1. RaGa$_2$Br$_6$ (R3), two-dimensional crystal, 1-layer slab: HSE06+D3(BJ) E$_{vac}$ − E$_{CBM}$ 2.91 eV
2. CoAlCl$_6$ (C2), two-dimensional crystal, 1-layer slab: HISS surface IP 9.15 eV